Calculated properties

| Crystal | Space group | Case | Method | Result |
|---|---|---|---|---|
| orthorhombic ordered Sn0.5Si0.5O2 | Cmmm | applied [001]–[010] shear of +3% | DFT-r2SCAN | E(ε) − E(0) 2.377 meV per atom; tangential stress 2.560 GPa |
| hexagonal Cu2Yb | P63/mmc | - | DFT-r2SCAN | Fermi-level DOS projected onto Yb 5d orbitals (per eV per Yb atom) 0.67; Fermi-level DOS projected onto Yb 4f orbitals (per eV per Yb atom) 0.61; Fermi-level DOS projected onto Cu 3d orbitals (per eV per Cu atom) 0.13 |
| hexagonal ordered Y5Ge1.5Si1.5 | P-62m | - | DFT-r2SCAN | volume-normalised absorption cross-section of a small spherical particle in water over 400–700 nm 15 μm²/μm³; volume-normalised absorption cross-section of a small spherical particle in water over 700–1350 nm 4.6 μm²/μm³ |
| cubic Hf3N4 | I-43d | Cl-for-N substitution, substitution level 1/16 | DFT-r2SCAN | a 6.867 angstrom |
| rhombohedral CdCN2 (01-12)/cubic InP (110) interface | - | - | r2SCAN+rVV10 | interfacial work of separation 0.562 J/m2; shortest nearest-neighbour distance across the interface 1.78 angstrom; dipole-induced potential shift at the interface -0.587 eV |
| Sr2As6O11 | P1 | - | DFT-r2SCAN | Fröhlich coupling constant α for electrons 5.88; hole–LO-phonon Fröhlich coupling α_h 5.60; ⟨ħω_LO⟩ 45 meV |
| triclinic C12H14I6N2 | P-1 | - | r2SCAN+rVV10 | V_zz at the N nucleus -2.20 ×10²¹ V/m²; asymmetry parameter η of the N EFG tensor 0.14; magnitude of the N quadrupole coupling constant 1.09 MHz; frequency of the uppermost N NQR line 0.853 MHz |
| Sr5Ru4O15 | P-3c1 | 99Ru Mössbauer spectrum | DFT-r2SCAN | mean isomer shift δ with respect to metallic ruthenium 0.03 mm/s |
| hexagonal HgSe | P63/m | - | r2SCAN+rVV10 | V_zz at the Se nucleus -13.2 ×10²¹ V/m²; asymmetry parameter η of the Se EFG tensor 0.43 |
| orthorhombic O4SiV2 | Pnma | - | r2SCAN+U and HSE06 | highest polar longitudinal optical phonon frequency 1042 cm⁻¹ |
| tetragonal CoHf3Ru2 | P4/mmm | 99Ru Mössbauer parameters | DFT-r2SCAN | Ru Mössbauer isomer shift with respect to ruthenium metal -0.05 mm/s; Ru Mössbauer quadrupole coupling constant e²qQ 0.06 mm/s; V_zz at the Ru nucleus 0.75 ×10²¹ V/m²; asymmetry parameter η of the Ru EFG tensor 0.00 |
| CaWO4 | I41/a | N on O's site | r2SCAN with HSE06 band edges | zero-phonon line energy E_ZPL for capture of an electron by the defect with charge 0 3.40 eV; d_FC (electron capture, initial charge state 0) 1.09 eV; mean phonon energy ħω for electron capture at q = 0 69 meV; lower-bound Huang-Rhys factor for capture of an electron by the defect with charge 0 15.7; classical energy barrier to non-radiative electron capture by the defect in charge state 0 1.23 eV; emission peak energy for radiative electron capture in charge state 0 2.32 eV |